Computed values

| Compound | Symmetry | Method | Remark | Result |
|---|---|---|---|---|
| GaMn2Ta | No. 123 | hybrid DFT (HSE06) | doubtful | unit cell volume 64.18 Å³; number of atoms in the cell 4 |
| ordered Si0.5Sn0.5 | No. 51 | r2SCAN0 | - | unit cell volume (4 atoms) 105.8 Å³ |
| FeMn2OF5 | No. 8 | r2SCAN+rVV10 | - | unit cell volume 209.0 Å³; number of atoms in the cell 18 |
| VTiSi2 | Cmmm | vdW-DF-cx | - | unit cell volume 109.1 Å³; number of formula units Z 2 |
| LuY3Ba4O10 | No. 8 | MACE-MPA-0 (machine-learned potential) | - | unit cell volume 684.4 Å³; number of formula units Z 2 |
| gallium arsenide | No. 194 | DFT (PBEsol) | - | unit cell volume (4 atoms) 77.17 Å³ |
| WSTe | F-43m | DFT (r2SCAN) | - | unit cell volume (Z = 16) 1088 Å³ |
| GaAlSe3 | No. 9 | DFT-LDA | - | unit cell volume (Z = 4) 526.5 Å³; volume per atom 26.32 Å³ |
| CdCaNaAs | No. 216 | HSEsol | - | unit cell volume (Z = 4) 378.9 Å³ |
| TaScPtO6 | No. 102 | DFT (r2SCAN) | - | unit cell volume 208.3 Å³; number of atoms in the cell 18 |
| PtHfS3Se | No. 156 | PET-OMAD-S+D3(BJ) (machine-learned potential) | - | unit cell volume 114.0 Å³; number of atoms in the cell 6 |
| rock-salt cadmium oxide | - | DFT (PBE) | - | unit cell volume (Z = 4) 108.4 Å³; volume per atom 13.55 Å³ |
| Hg2Ag3 | C2/m | MACE-MPA-0 (machine-learned potential) | - | unit cell volume 197.6 Å³; number of formula units Z 2 |
| Ge | Ia-3 | DFT (r2SCAN) | - | unit cell volume 338.2 Å³; number of atoms in the cell 16; volume per atom 21.14 Å³ |
| V2NbC3 | P-3m1 | MACE-MPA-0 (machine-learned potential) | - | unit cell volume (Z = 1) 58.88 Å³ |
| WYO4 | No. 65 | PET-OMAD-S (machine-learned potential) | - | unit cell volume (12 atoms) 154.3 Å³ |